DFT results

Q: What does r2SCAN+DMFT at 600 K with J = 0.3 eV and a fixed double counting, paramagnetic, with an assumed rate for phonons give for MnSb<sub>3</sub> in Im-3 (j: 0.3, double counting: fixed, bands: r2scan, kelvin: 600)?
A: The paramagnet's resistivity at 600 K by DMFT is 405 μΩ cm and the paramagnet's Seebeck coefficient at 600 K by DMFT is 7.2 μV/K.